First-principles data

## orthorhombic CaPt2Au10 (Fmmm)
r²SCAN results
platinum 5d occupation number per atom: 9.2
Pt 5d-band center vs. EF (occupied states): -2.79 eV
gold 5d occupation number per atom: 9.8
Au 5d-band center vs. EF (occupied states): -4.18 eV